Calculated properties

DFT-HSE06 gives a substitutionally disordered alloy of ZnSn0.875Ge0.125P2 in No. 122 a gaps to the conduction edge at other points (zone-boundary point k = (0.5, 0.5, 0)) of 1.89 eV, a gaps to the conduction edge at other points (near k = (0.14, 0, 1)) of 1.95 eV and a gaps to the conduction edge at other points (near k = (0, 0, 0.66)) of 2.09 eV.
r2SCAN+rVV10 gives monoclinic Rb3CeBi2S6 in No. 12 a magnetisation of 0.034 T.
DFT-r2SCAN gives HfAgIn in Pmmn an electrons per atom (filled shells, Hf 5d) of 3.0, a band centre from the Fermi level (filled shells, Hf 5d) of -1.67 eV, an electrons per atom (filled shells, Ag 4d) of 9.8, a band centre from the Fermi level (filled shells, Ag 4d) of -5.06 eV, an electrons per atom (filled shells, In 5s) of 1.2 and a band centre from the Fermi level (filled shells, In 5s) of -6.26 eV.
DFT-r2SCAN gives tetragonal Ca2Zn3Ga4Sn in No. 115 a permittivity at 633 nm (ε1) of 4.3 and a permittivity at 633 nm (ε2) of 27.
DFT-r2SCAN predicts that monoclinic Zr8C4O3 in No. 12 has a states at the Fermi level per eV per atom of its element (Zr 4d) of 0.52, a states at the Fermi level per eV per atom of its element (C 2p) of 0.10 and a states at the Fermi level per eV per atom of its element (O 2p) of 0.076.
r2SCAN+rVV10 predicts that a film of ZnS(110) (F-43m) on HgCdTe2(100) (P-4m2) [zincblende (110)] has a work of separation of 0.260 J/m², a shortest distance across of 2.64 Å and an interface dipole of 0.410 eV.
DFT-r2SCAN predicts that Sc10Si3Sb3 in P-62m has a states at Fermi level with spin-orbit coupling of 0.67 per eV per atom.
DFT-r2SCAN predicts that tetragonal RbGa3 in No. 119 has a mean phonon frequency (Rb) of 75 cm-1 and a mean phonon frequency (Ga) of 139 cm-1.